Computed values

[r2SCAN shifted to the HSE06 gap] CsV(PO4)2 in C2/m: static index of refraction (electronic only) = 2.04, high-frequency dielectric constant = 4.17, real part of the complex refractive index at 589 nm = 2.32, optical birefringence (λ → ∞) = 0.122, birefringence value (Δn) at λ = 589 nm = 0.178, threshold energy for direct absorption of 1 per micrometer = 2.52 eV
[r2SCAN shifted to the HSE06 gap] tetragonal As1 B2 P1 in P-4m2, tetragonal: static index of refraction (electronic only) = 2.92, high-frequency dielectric constant = 8.50, real part of the complex refractive index at 589 nm = 3.07, optical birefringence (λ → ∞) = 0.012, birefringence value (Δn) at λ = 589 nm = 0.009, threshold energy for direct absorption of 1 per micrometer = 3.48 eV
[r2SCAN shifted to the HSE06 gap] RbZn2P3O10 in C2/c: static index of refraction (electronic only) = 1.53, high-frequency dielectric constant = 2.34, real part of the complex refractive index at 589 nm = 1.54, optical birefringence (λ → ∞) = 0.021, birefringence value (Δn) at λ = 589 nm = 0.021, Abbe coefficient = 77
[r2SCAN shifted to the HSE06 gap] orthorhombic Ca1 Nb2 O7 Y1 in Imma, orthorhombic: static index of refraction (electronic only) = 2.27, high-frequency dielectric constant = 5.14, real part of the complex refractive index at 589 nm = 2.10, optical birefringence (λ → ∞) = 0.089, birefringence value (Δn) at λ = 589 nm = 0.093, threshold energy for direct absorption of 1 per micrometer = 1.32 eV
[r2SCAN+U shifted to the HSE06 gap] tetragonal Ca2 Cr1 O6 Ta1 in I4/m, tetragonal: static index of refraction (electronic only) = 2.07, high-frequency dielectric constant = 4.30, real part of the complex refractive index at 589 nm = 2.12, optical birefringence (λ → ∞) = 0.026, birefringence value (Δn) at λ = 589 nm = 0.026, Abbe coefficient = 32
[r2SCAN shifted to the HSE06 gap] Fr2BaAm2O7 in I4/mmm: static index of refraction (electronic only) = 2.14, high-frequency dielectric constant = 4.58, real part of the complex refractive index at 589 nm = 2.24, optical birefringence (λ → ∞) = 0.067, birefringence value (Δn) at λ = 589 nm = 0.052, Abbe coefficient = 12
[r2SCAN+rVV10 shifted to the HSE06 gap] trigonal Cl9 Cs3 Na2 Np1 in P-3m1, trigonal: static index of refraction (electronic only) = 1.69, high-frequency dielectric constant = 2.86, real part of the complex refractive index at 589 nm = 1.73, optical birefringence (λ → ∞) = 0.011, birefringence value (Δn) at λ = 589 nm = 0.016, threshold energy for direct absorption of 1 per micrometer = 3.11 eV
[r2SCAN+rVV10 shifted to the HSE06 gap] orthorhombic C6H8MnN10O2 in Aea2, orthorhombic: static index of refraction (electronic only) = 1.71, high-frequency dielectric constant = 2.94, real part of the complex refractive index at 589 nm = 1.74, optical birefringence (λ → ∞) = 0.147, birefringence value (Δn) at λ = 589 nm = 0.153, Abbe coefficient = 41